DFT results

Ca<sub>2</sub>CoO<sub>3</sub> (C2/m) was studied in HSE (remark: not the ground state), where its magnetic moment equals 0.00 μB/formula unit.
aluminum arsenate (I-4) was studied in r²SCAN, where its magnetic moment equals 0.00 μB/formula unit.
Co<sub>3</sub>Ir<sub>5</sub>Rh (Imm2) was studied in v2-sregTM (remark: another spin order may be lower), where its magnetic moment equals 4.10 μB/formula unit.
Zn3GaN3 (Pnma) was studied in r²SCAN, where its magnetic moment equals 0.00 μB/formula unit.
Within EV93, C<sub>6</sub>H<sub>12</sub>CuN<sub>2</sub>O<sub>8</sub> (P-1) is found to have a magnetic moment of 1.00 μB/formula unit.
Within r²SCAN, GaMn<sub>3</sub>Ni<sub>12</sub> (P4/mmm) is found to have a magnetic moment of 17.4 μB/formula unit.
BiGa<sub>2</sub>P (I-42d) was studied in HSEsol, where its magnetic moment equals 0.00 μB/formula unit.
Within r²SCAN+rVV10, KLaTe<sub>4</sub>Th (I2<sub>1</sub>2<sub>1</sub>2<sub>1</sub>) is found to have a magnetic moment of 0.00 μB/formula unit.